PtTeSe [P3m1] | vdW-DF3-opt2 | magnetic moment 0.00 μB per formula unit
SrCu2PdO4 (strontium copper palladium oxide) [P42/mmc] | r2SCAN | net moment 0.00 μB/formula unit
Mn2CO [P-6m2] | PBE (remark: another spin order may be lower) | net moment 6.05 μB/formula unit
MgSiO3 [Pmma] | r2SCAN | total magnetization 0.00 μB per formula unit
intermetallic Pu2Pt2In [P4/mbm] | HSE06 (remark: not the ground state) | magnetic moment per formula unit 10.34 μB
Ce2Si2S7 [P-1] | r2SCAN (remark: the magnetic order is undecided) | magnetic moment 0.00 μB/formula unit
Gd2SeS [R-3m] | PBE | magnetic moment per formula unit 0.00 μB
Hf3MoZn2 [Cmmm] | r2SCAN | net moment m per formula unit 0.00 μB
ScAlBr6 (scandium aluminum bromide) [C2] | r2SCAN+rVV10 | magnetic moment 0.00 μB/formula unit
Mg4HgSe5 (magnesium mercury selenide) [I-4m2] | r2SCAN+rVV10 | total spin moment 0.00 μB/formula unit
Bi2MnFeO6 (bismuth manganese iron oxide) [P21/c] | r2SCAN (remark: another spin order may be lower) | magnetic moment 1.0 μB/formula unit
Mn2SnO4 (manganese tin oxide) [Imma] | r2SCAN+U | total magnetization 0.00 μB per formula unit
intermetallic CoPt2Ni [Pmmm] | PBEsol | magnetic moment per formula unit 3.35 μB
Ni3CuN (nickel copper nitride) [Pm-3m] | r2SCAN | net magnetic moment 1.02 μB per formula unit
intermetallic KNi2Sn2 [I4/mmm] | r2SCAN | total magnetic moment 0.00 μB/formula unit
Bi2FeAlO6 (bismuth iron aluminum oxide) [C2/m] | rSCAN (remark: doubtful: the result may owe much to the strain of another method's geometry; other calculations of this phase find no net moment) | total magnetic moment 4.63 μB/formula unit
MgTeO4 [P21/c] | r2SCAN | total spin moment 0.00 μB per formula unit
NaMnSn3O8 (sodium manganese tin oxide) [Cm] | PBE+U (remark: another spin order may be lower) | total magnetization 4.00 μB per formula unit
MgAuSb (magnesium gold antimonide) [F-43m] | r2SCAN | net magnetic moment 0.00 μB/formula unit
Ti2O2Te [C2] | r2SCAN+U | total spin moment per formula unit 2.07 μB
La2NiIr4Si3 [P-4m2] | r2SCAN | magnetic moment 0.00 μB/formula unit
Sr3Fe2PbO9 (strontium iron lead oxide) [P-3m1] | PBEsol+SOC (remark: another spin order may be lower) | net magnetic moment 7.36 μB/formula unit
intermetallic Co3Zn4 [R-3m] | PBEsol+SOC | net magnetic moment 3.74 μB/formula unit
Sc5CBi2Sb [P4/mmm] | r2SCAN | total spin moment 1.28 μB/formula unit